Computed values

Within Boltzmann equation in PET-MAD, on a structure that the potential relaxed and DFT didn't, Cs2Ag4La2Bi2Te9 (space group C2/m) (temperature: 300) is found to have a mean width of the phonons, as a share of their frequency, at 300 K by the Boltzmann equation in a learned potential of 8.59 %.